HSE06 hybrid DFT run on chalcopyrite copper iron sulfide finished: phonon mean free path at which the normalized cumulative κ_L reaches 0.5 (BTE with HSE06, T = 300 K) = 221.5 nm, four-phonon scattering rate normalized to the total rate for heat-carrying phonons at 300 K (BTE at the HSE06 level) = 22.0 %